Task: estimate the DFT-r2SCAN result for Hg2Zn2S3Se (P3m1).
Answer: cell volume V 187.3 Å³ and number of formula units Z 1